* AcInLi2SSe3 (Cm, no. 8): r²SCAN+D3(BJ)-ATM+SOC conventional cell volume (Z = 2) 386.0 Å³
* Mg4TeSeCl4 (C2/m): r²SCAN+D3(BJ) conventional cell volume (20 atoms) 452.3 Å³, volume per atom 22.62 Å³
* simple cubic selenium: revPBE+D3(BJ) conventional cell volume 21.28 Å³, number of atoms in the cell 1
* Ag4Hf2S4SeTe (Cm, no. 8): hybrid DFT (HSE06) conventional cell volume 585.3 Å³, number of formula units Z 2
* Br5Cu3K2 (C2/m, no. 12): DFT (PBEsol) conventional cell volume 491.2 Å³, number of formula units Z 2, volume per atom 24.56 Å³
* PbC2NH8I2Br (P1, no. 1): optB86b-vdW conventional cell volume (Z = 1) 253.8 Å³, volume per atom 16.92 Å³
* Co2MgMnO6 (R3, no. 146): r²SCAN+U conventional cell volume (hexagonal axes, 30 atoms) 271.2 Å³
* AlLa2Pt6 (R-3m, no. 166): DFT (r2SCAN) conventional cell volume (hexagonal axes, Z = 6) 1027 Å³, volume per atom 19.01 Å³
* AuCuHgI4 (P222, no. 16): MACE-MPA-0 (machine-learned potential) conventional cell volume 263.1 Å³, number of formula units Z 1
* Al2InSb3 (I-4m2, no. 119): SCAN conventional cell volume (12 atoms) 372.0 Å³, volume per atom 31.00 Å³
* rubidium tetrachloropalladate (P4/mmm, no. 123): DFT (PBE) conventional cell volume (7 atoms) 238.9 Å³, volume per atom 34.13 Å³
* NbS4Sn (P-3m1, no. 164): r²SCAN+rVV10 conventional cell volume (6 atoms) 127.5 Å³, volume per atom 21.25 Å³
* NiPtY (Imma, no. 74): DFT (r2SCAN) conventional cell volume (Z = 4) 202.2 Å³, volume per atom 16.85 Å³
* Zn3Zr (Pm-3m, no. 221): DFT (PBEsol) conventional cell volume 64.40 Å³, number of atoms in the cell 4, volume per atom 16.10 Å³
* GaGe2SbTe5 (P3m1, no. 156): DFT (LDA) conventional cell volume 237.3 Å³, number of atoms in the cell 9
* Ga2InN4Sc (P3m1, no. 156): PET-MAD-S 1.6 (machine-learned potential) conventional cell volume 105.3 Å³, number of atoms in the cell 8